Calculated properties

formula & space group & system & functional & result \\
\hline
C5 N3 Zr8 & R$\bar{3}$m, No. 166 & neutral carbon vacancy, 3a site (0, 0, 0), C-rich conditions & DFT-r2SCAN & unrelaxed formation energy 2.01 eV; change of net moment 0.0 μB \\
Ni4 Zn5 & I4/mmm, No. 139 & - & DFT-r2SCAN & interband ε2 (0.5 eV) 98; interband ε2 (0.75 eV) 44; interband ε2 (1 eV) 26; interband ε2 (1.25 eV) 20; interband ε2 (1.5 eV) 17; interband ε2 (2 eV) 14 \\